| crystal | symmetry | functional | volume of the unit cell (hexagonal axes) [Å³] | number of formula units Z | volume per atom [Å³] |
|---|---|---|---|---|---|
| Mo3Al2B10 | R-3m | r2SCAN+rVV10 | 392.9 | 3 | 8.730 |